Computed values

## orthorhombic BrIPb (Pnma), In_{Pb}, substitution level 1/8
DFT (r2SCAN) results
net spin moment of the cell: 1 μB
largest spin moment on one atom: 0.322 μB